First-principles data

At the r2SCAN level, As3SbSn2Zn2 [C2] (biaxially strained by -2.4% in the (001) plane) shows a frequency of the lowest Γ-point optical mode (negative values denote imaginary frequencies) of 56.56 cm-1. According to PET-OMat-S (machine-learned potential), GeNiZn [Imma] has a frequency of the lowest Γ-point optical mode (negative values denote imaginary frequencies) of -90.24 cm-1. At the HSE06 level, AlCuTe2 [R3m] shows a frequency of the lowest Γ-point optical mode (negative values denote imaginary frequencies) of 42.95 cm-1. At the vdW-DF3-opt2 level, AsSeBr [P21/m] shows a frequency of the lowest Γ-point optical mode (negative values denote imaginary frequencies) of 64.98 cm-1. At the HSE06 level, Co3Ti4W [P4/mmm] shows a frequency of the lowest Γ-point optical mode (negative values denote imaginary frequencies) of 76.21 cm-1. According to PET-OMAD-S (machine-learned potential), CaZr2Ir2 [I4/mmm] has a frequency of the lowest Γ-point optical mode (negative values denote imaginary frequencies) of 101.6 cm-1. At the LDA level, PtTi2 [I4/mmm] shows a frequency of the lowest Γ-point optical mode (negative values denote imaginary frequencies) of 150.9 cm-1. At the PBEsol level, Ca4NiPd3Zn2 [C2] shows a frequency of the lowest Γ-point optical mode (negative values denote imaginary frequencies) of 79.50 cm-1. At the HSE06 level, Y2NiAg [Amm2] (+4.5% shear strain between [001] and [100]) shows a frequency of the lowest Γ-point optical mode (negative values denote imaginary frequencies) of 85.49 cm-1. According to r2SCAN, Ni3CuN [Pm-3m] has a frequency of the lowest Γ-point optical mode (negative values denote imaginary frequencies) of 163.5 cm-1. At the PET-MAD-S 1.6 (machine-learned potential) level, Ca6Se8Zr [Fm-3m] (biaxially strained by -2.25% in the (001) plane) shows a frequency of the lowest Γ-point optical mode (negative values denote imaginary frequencies) of 57.23 cm-1. At the r2SCAN level, TaNbP2 [Pmm2] (+1.5% biaxial strain in the (010) plane) shows a frequency of the lowest Γ-point optical mode (negative values denote imaginary frequencies) of 82.16 cm-1. According to GFN1-xTB (tight binding), AsGa2InP2 [I-4m2] (pressurized to 0.5 GPa) has a frequency of the lowest Γ-point optical mode (negative values denote imaginary frequencies) of 61.07 cm-1. At the PBEsol level, scheelite LuNbO4 [I41/a] shows a frequency of the lowest Γ-point optical mode (negative values denote imaginary frequencies) of 99.86 cm-1, an average ε∞ of 5.043, a long-wavelength index of refraction (isotropic average) of 2.246 and an extraordinary minus ordinary refractive index of -0.079. According to SevenNet-l3i5 (machine-learned potential), ZnPb2Se3 [P-3m1] has a frequency of the lowest Γ-point optical mode (negative values denote imaginary frequencies) of -53.94 cm-1. According to rVV10, CH2As4 [Pm] has a frequency of the lowest Γ-point optical mode (negative values denote imaginary frequencies) of -41.91 cm-1. According to r2SCAN, CsPbBr3 [Cmcm] (+3.6% biaxial strain in the (010) plane, other dimensions held) has a frequency of the lowest Γ-point optical mode (negative values denote imaginary frequencies) of -29.46 cm-1, an average ε∞ of 3.622 and a long-wavelength index of refraction (isotropic average) of 1.903. According to HSE06, P3Y2Zr [I4/mmm] ((001)-plane biaxial strain: +1%, cell clamped out of plane) has a frequency of the lowest Γ-point optical mode (negative values denote imaginary frequencies) of 106.0 cm-1. According to HSE06, Heusler Co2MnSi (biaxially strained by +1.5% in the (110) plane) has a frequency of the lowest Γ-point optical mode (negative values denote imaginary frequencies) of 260.8 cm-1. According to PET-OMat-S (machine-learned potential), B3Mo2 [Imm2] has a frequency of the lowest Γ-point optical mode (negative values denote imaginary frequencies) of 200.2 cm-1. At the r2SCAN level, BrFeNaO6 [P312] (fixed NaFeO6I cell) shows a frequency of the lowest Γ-point optical mode (negative values denote imaginary frequencies) of 136.4 cm-1. At the MACE-MPA-0 (machine-learned potential) level, ordered Sr0.5Ba0.5Br [R-3m] (remark: doubtful: it relaxed to a cell whose proportions differ from the given one's by over 8%) shows a frequency of the lowest Γ-point optical mode (negative values denote imaginary frequencies) of 13.01 cm-1. According to AM05, NbNiRu2 [P4/mmm] has a frequency of the lowest Γ-point optical mode (negative values denote imaginary frequencies) of 162.8 cm-1. At the r2SCAN level, TiZrSn2Bi2 [P4mm] shows a frequency of the lowest Γ-point optical mode (negative values denote imaginary frequencies) of 63.11 cm-1. At the PBEsol level, Pt2RhSc [P4/mmm] shows a frequency of the lowest Γ-point optical mode (negative values denote imaginary frequencies) of 122.3 cm-1, an ab-plane electron-phonon resistivity at 300 K of 11.58 μΩ·cm, a phonon-limited resistivity along the c axis at 300 K of 11.85 μΩ·cm, an electron-phonon interaction constant lambda of 0.323 and an electron mean free path (EMFP) at 300 K of 7.769 nm. According to PET-OMat-S (machine-learned potential), As2NiScSr [I-4m2] has a frequency of the lowest Γ-point optical mode (negative values denote imaginary frequencies) of 89.76 cm-1. At the SevenNet-l3i5 (machine-learned potential) level, NiSnSb [Pmn21] (remark: doubtful: it relaxed to a cell whose proportions differ from the given one's by over 8%) shows a frequency of the lowest Γ-point optical mode (negative values denote imaginary frequencies) of 57.34 cm-1. According to EAM (force field), AlZr2Ti [P4/mmm] has a frequency of the lowest Γ-point optical mode (negative values denote imaginary frequencies) of 90.86 cm-1. At the r2SCAN level, AlSc2Tl [Fm-3m] shows a frequency of the lowest Γ-point optical mode (negative values denote imaginary frequencies) of 138.2 cm-1. At the PET-OMat-S (machine-learned potential) level, Pd2Pt [Cmcm] (fixed PtNi2 cell) shows a frequency of the lowest Γ-point optical mode (negative values denote imaginary frequencies) of 161.6 cm-1. According to PBEsol, cubic perovskite FeO3Sr [Pm-3m] (uniaxial strain ∥ [001]: +4.5%, transverse dimensions constant) has a frequency of the lowest Γ-point optical mode (negative values denote imaginary frequencies) of 135.1 cm-1. At the PBEsol level, MgPbSSe [P4/mmm] shows a frequency of the lowest Γ-point optical mode (negative values denote imaginary frequencies) of -113.4 cm-1.